Computed values

- Bi2Se [P-3m1]: rev-vdW-DF2 cell volume (Z = 3) 285.9 Å³, volume per atom 31.76 Å³
- Al3PBi2 [P3m1]: DFT-PBEsol cell volume (12 atoms) 332.7 Å³
- ScAsO4 [Pbcn]: DFT-PBEsol cell volume 254.7 Å³, number of formula units Z 4
- rhombohedral B5N2P2As [R3m]: r2SCAN+SOC cell volume (hexagonal axes, Z = 3) 293.0 Å³
- rhombohedral Cs2TlVF6 [R-3m]: r2SCAN+U cell volume (hexagonal axes) 589.8 Å³, number of atoms in the cell 30
- trigonal Mg3Cd3Se5Te [P3m1]: vdW-DF3-opt1 cell volume 339.7 Å³, number of atoms in the cell 12
- cubic Ca3SbBr3 [Pm-3m]: mBEEF cell volume 233.5 Å³, number of atoms in the cell 7, volume per atom 33.36 Å³
- rhombohedral Ga2CS [R3m]: MACE-MPA-0 (machine-learned potential) cell volume (hexagonal axes) 191.1 Å³, number of atoms in the cell 12